Simulation summary

Ge2Ir2LaMg (space group P-3m1)
functional: r2SCAN meta-GGA
300 K lattice-scattering resistivity in the basal plane: 25.90 μΩ·cm
ρc (phonon-limited, 300 K): 42.66 μΩ·cm
λep: 0.538
conduction-electron mean free path at room temperature: 4.919 nm

AtBrN2Sr4 (space group R-3m)
functional: r2SCAN+rVV10 shifted to the HSE06 gap
ordinary refractive index at 589 nm: 2.37
n (E ∥ c, λ = 589 nm): 2.41

CaCs2O12Pu3 (space group P-1)
functional: r2SCAN meta-GGA
magnetic moment per atom: 0.11 μB per atom

Br6GaIn2Y (space group R3)
functional: r2SCAN+rVV10
CBM effective mass: 1.60 m₀

AlFe2La2 (space group Cmmm)
functional: r2SCAN meta-GGA
aluminum electric field gradient (Vzz): -2.77 ×10²¹ V/m²
Al-site field-gradient asymmetry parameter: 0.90
magnitude of CQ(Al): 9.80 MHz
highest ν_NQR(Al): 2.63 MHz

MoMn4Al (space group F-43m)
functional: r2SCAN with spin–orbit coupling
magnetocrystalline anisotropy constant: 1.26 MJ/m³
magnetic anisotropy energy (MAE): 0.16 meV per magnetic atom

AgLa5 (space group P4/mmm)
functional: r2SCAN meta-GGA
plasma frequency ωp: 2.85 eV
root-mean-square Fermi velocity: 2.87 ×10⁵ m/s
figure of merit ρ0λ: 18.8 ×10⁻¹⁶ Ω m²
plasma frequency along the direction where it is lowest: 2.15 eV
highest plasma frequency ωp in any direction: 3.15 eV
electrical resistivity times electron mean free path (ρ·λ) for transport along the best axis: 16.1 ×10⁻¹⁶ Ω m²

Al3CrHf2 (space group R-3m)
functional: r2SCAN meta-GGA
magnetic moment per atom: 0.00 μB per atom

Ca2O6OsPb (space group R3)
functional: r2SCAN meta-GGA
6s orbital population per Pb atom (occupied states): 1.7
normalized first moment of the occupied Pb 6s projected density of states about EF: -6.79 eV
6p orbital population per Pb atom (occupied states): 1.0
normalized first moment of the occupied Pb 6p projected density of states about EF: -4.11 eV
5d orbital population per Os atom (occupied states): 5.1
normalized first moment of the occupied Os 5d projected density of states about EF: -5.18 eV

C6H7N3O3 (space group P21/c), +1.6% biaxial strain in the (001) plane, other dimensions held
functional: r2SCAN+D3(BJ)
remark: doubtful
CBM effective mass: 4.44 m₀

CoSc4Zn3 (space group P4/mmm)
functional: r2SCAN meta-GGA
Sc 3d partial density of states at the Fermi level per eV per Sc atom: 0.84
Co 3d partial density of states at the Fermi level per eV per Co atom: 0.17
Zn 3d partial density of states at the Fermi level per eV per Zn atom: 0.018

Pd3Pb2Se2 (space group R-3m)
functional: r2SCAN meta-GGA
N(EF) including spin-orbit coupling: 0.42 per eV per atom

CaF6FeTl2 (space group I4/mmm)
functional: r2SCAN+U
me* (DOS): 0.43 m₀
effective conduction band density of states (300 K): 7e+18 cm⁻³
energy of the next same-spin conduction band above the lowest conduction band: 1.08 eV
energy of the opposite-spin conduction band minimum above the CBM: 0.05 eV
hole effective mass mh*: 38 m₀
valence band DOS mass: 17 m₀

Ga2In5PSb6 (space group R3m), (0001) in-plane biaxial strain of +1%
functional: GGA-PBEsol
V/N: 32.0 Å³/atom

β-CSi, Mn on the Si site
functional: r2SCAN with HSE06 band edges
no-phonon line energy for hole trapping by the defect in charge state 0: 1.55 eV
dFC (hole capture, initial charge state 0): 0.31 eV
average phonon energy ⟨ħω⟩ for hole trapping at a defect of charge 0: 79 meV
peak emission energy Eem for hole capture at charge 0 (if radiative): 1.24 eV

diamond (C), defect pair of a native C interstitial and a substitutional P atom
functional: r2SCAN meta-GGA
remark: P_C–C_i(+1) is lower with its parts further apart; P_C–C_i(0) is lower with its parts further apart
metastable (+/0) level relative to the valence band maximum: 1.72 eV